First-principles data

SCAN predicts that O6RuSr2Ti (space group I4/m) has a total magnetic moment of 2.0 μB per formula unit. DFT (PBEsol) gives CrO2S3Sb2 (space group I4/mmm) (remark: another spin order may be lower) a magnetic moment per formula unit of 2.74 μB. HSE06 hybrid DFT gives Ba2K2O9Te2 (space group P-3m1) a net magnetic moment of 0.00 μB per formula unit. r2SCAN meta-GGA gives Ca5CuO13V3 (space group P6_3/m) a magnetic moment per formula unit of 0.00 μB. r2SCAN meta-GGA predicts that CaCoO2 (space group Cmcm) (remark: the magnetic order is undecided) has a net magnetic moment of 0.00 μB per formula unit. r²SCAN+rVV10 gives MgNSc3 (space group Pm-3m) a total magnetic moment of 0.00 μB/formula unit. r²SCAN+U predicts that FeHLi2O8P2 (space group P2_1) has a total spin moment of 0.00 μB/formula unit. HSEsol gives O3VZn (space group Cmcm) a magnetic moment of 1.0 μB per formula unit. r2SCAN meta-GGA gives As2Cs2LaNa (space group P3m1) a magnetic moment of 0.00 μB per formula unit. r2SCAN meta-GGA gives BIn2Pd6 (space group P-3m1) a total spin moment per formula unit of 0.00 μB. r²SCAN+SOC predicts that AuV (space group P4/nmm) (remark: other calculations of this phase find no net moment) has a magnetic moment of 0.88 μB per formula unit. r²SCAN+rVV10 predicts that InS4Sb (space group P2/m) has a magnetic moment per formula unit of 0.00 μB. r2SCAN meta-GGA predicts that Al2Co4NaTe2 (space group P4/mmm) has a magnetic moment per formula unit of 0.00 μB. r²SCAN+rVV10 predicts that MnO2 (manganese dioxide) (space group Pnma) has a total spin moment of 0.00 μB per formula unit. r2SCAN meta-GGA gives Co4LiSi4Sr (space group P4/mmm) a magnetic moment per formula unit of 0.00 μB. r²SCAN+rVV10 predicts that Cl6GeMnRb2 (space group Amm2) has a magnetic moment of 0.00 μB per formula unit. r²SCAN+U predicts that Mg2FeRuO6 (space group R3) has a total magnetic moment per formula unit of 2.0 μB. HSE06 hybrid DFT gives KV4O10 (space group Cmcm) a total magnetic moment per formula unit of 0.20 μB. r²SCAN+rVV10 predicts that CdK2NpS4 (space group P2/m) has a net magnetic moment of 0.00 μB per formula unit. r²SCAN+rVV10 predicts that O9Ti3Y2 (space group Pnma) has a total spin moment of 0.00 μB per formula unit. r2SCAN meta-GGA gives Ba2HgO3 (space group Imm2) a net magnetic moment of 0.00 μB per formula unit. DFT (PBE) gives FePTa4 (space group P4/mcc) a total spin moment of 0.00 μB per formula unit. mTASK gives AgGaMn2Se4 (space group I-42m) (remark: not the ground state) a total magnetic moment per formula unit of 10.0 μB. r²SCAN+rVV10 gives F6Li2V (space group R-3) (remark: the magnetic order is undecided) a magnetic moment of 1.00 μB per formula unit.